Within r²SCAN+rVV10, OsOF5 (space group Pnma, no. 62) is found to have an E_f of -1.78 eV atom⁻¹. KZnF3(100) (Pm-3m) with a SnF4(001) (I4/mmm) overlayer was studied in r²SCAN+rVV10 with HSE06 band edges, where its ΔE_v (SnF4 relative to KZnF3) equals -4.32 eV and its ΔE_c (SnF4 relative to KZnF3) equals -5.16 eV. C11H19ClNNbOSi (space group P-1, no. 2) was studied in r²SCAN+rVV10, where its shortest H–C bond length equals 1.08 Å, its first-neighbor distance r(C–C) equals 1.42 Å, its shortest N–C bond length equals 1.44 Å, its shortest Si–O bond length equals 1.64 Å, its shortest N–Nb bond length equals 1.76 Å and its shortest Nb–Cl bond length equals 2.39 Å. Within r²SCAN, RuIr5Ga6 (space group Immm, no. 71) is found to have a cell volume per atom of 13.7 Å3/atom. Within r²SCAN, Zr6VGa2 (space group P-62m, no. 189) is found to have an EFG tensor eigenvalue V_zz for V of -1.27 ×10²¹ V/m², a η_Q(V) of 0.00, a V NQCC (absolute value) of 1.60 MHz, a maximum vanadium nuclear quadrupole resonance (NQR) frequency of 0.343 MHz, an EFG tensor eigenvalue V_zz for Ga of 2.06 ×10²¹ V/m² and a η_Q(Ga) of 0.00. Within r²SCAN+rVV10, C3H9HgI3S (space group P2_1/c, no. 14) is found to have an EFG tensor eigenvalue V_zz for S of -18.1 ×10²¹ V/m², a η_Q(S) of 0.00, a S NQCC (absolute value) of 30.4 MHz and a maximum sulfur nuclear quadrupole resonance (NQR) frequency of 15.2 MHz. The (112) surface of Ba2CuWO6 (space group I4/mmm) (ending in half a plane of O over O, from the bulk band edges) was studied in HSE, where its conduction band minimum below the vacuum level equals 3.36 eV. Within r²SCAN, YHfRu2 (space group Fm-3m) is found to have a real part of the relative permittivity at 633 nm of 0.83 and an imaginary part of the dielectric function at 633 nm of 17. Within r²SCAN, ZrTi5N6 (space group C2/m, no. 12) is found to have a reflectance at 450 nm of 17 %, a reflectance at 550 nm of 73 %, a reflectance at 633 nm of 86 % and a reflectance at 650 nm of 87 %. Sr2Mg2HfScPd4 (space group C222, no. 21) was studied in r²SCAN, where its cell volume per atom equals 22.9 Å3/atom. YBiS3 (space group P2_1/m, no. 11) was studied in HSE06 + spin-orbit coupling, where its carrier concentration n = p in the undoped material at 900 K equals 1.7e+15 cm^-3. BaAgBiTe3 (space group P21/m) was studied in r²SCAN+rVV10, where its electron effective mass along the b axis equals 0.13 mₑ, its electron effective mass along a direction 5° from [100] equals 0.44 mₑ and its electron effective mass at 5° from c* equals 5.7 mₑ. Within r²SCAN, SrPdFeSb2 (space group F222, no. 22) is found to have a total magnetic moment per atom of 0.00 μB per atom. Within r²SCAN, Ca2Pt4GaSn3 (space group P-4m2, no. 115) is found to have an electronic DOS at the Fermi energy of 0.46 per eV per atom. A sulfur dopant on a nitrogen site (S_N) in C14H10Br2Cu2N4 (space group C2/c, no. 15) (on the 8f position with (x, y, z) = (0.07, 0.27, 0.09)) was studied in r²SCAN+rVV10 with HSE06 band edges (remark: further charges may be stable), where its acceptor ionization energy (0/−1) equals 1.60 eV. Within r²SCAN+rVV10, amorphous S-As (18 at.% As, balance S) (remark: a learned potential made the glass; this method failed its lab check; its conductivities tend to be low) is found to have an AF thermal conductivity at 100 K of 0.137 W/mK, an AF thermal conductivity at 150 K of 0.147 W/mK, an AF thermal conductivity at 200 K of 0.151 W/mK, an AF thermal conductivity at 250 K of 0.154 W/mK, an AF thermal conductivity at 400 K of 0.157 W/mK and an AF thermal conductivity at 500 K of 0.158 W/mK. Within GGA-PBEsol, MnCuCo4Sn2 (space group P4/mmm) (1 + 1 superlattice) is found to have a total magnetic moment per atom of 0.48 μB per atom. Within r²SCAN, Bi11O16(PO4) (space group P1, no. 1) is found to have an energy above the ground-state hull of 65 meV atom⁻¹, a cohesive energy of the solid of 4.02 eV atom⁻¹, a crystallographic density D_x of 8.13 g/cm³ and a formation energy per atom including spin-orbit coupling of -1.204 eV atom⁻¹. BaZnOSe (space group P3m1, no. 156) (300 K) was studied in r²SCAN, where its force from third-order IFCs as % of that from second-order IFCs at classical thermal displacements equals 23, its four-phonon percentage of the total scattering rate of heat-carrying phonons equals 9 and its 100 × κ_C/(κ_P + κ_C) equals 4. Ca3Rh2Si4 (space group C2/m, no. 12) was studied in r²SCAN, where its interband contribution to ε_2 at 0.5 eV equals 38, its interband contribution to ε_2 at 0.75 eV equals 28, its interband contribution to ε_2 at 1 eV equals 23, its interband contribution to ε_2 at 1.25 eV equals 17, its interband contribution to ε_2 at 1.5 eV equals 15 and its interband contribution to ε_2 at 2 eV equals 15. Within PET-OMat-S (machine-learned potential), TiSn2 (space group I4/mcm) is found to have a cell volume per atom of 22.8 Å3/atom. Within r²SCAN, Mg4GeSi (space group R-3m, no. 166) is found to have a crystallographic density D_x of 2.57 g/cm³, an energy above the convex hull of competing phases of 0 meV atom⁻¹ and a cohesive energy of the solid of 2.84 eV atom⁻¹. Within OFR2, MnFe2Co3 (space group P4/mmm, no. 123) is found to have a total magnetic moment per atom of 2.31 μB per atom. Within r²SCAN+rVV10, C12H8Ag3N3O7 (space group P-1, no. 2) is found to have an average Bader volume of Ag of 19.3 Å3, an average Bader volume of C of 9.1 Å3, an average Bader volume of O of 14.9 Å3, an average Bader volume of N of 10.3 Å3 and an average Bader volume of H of 5.5 Å3.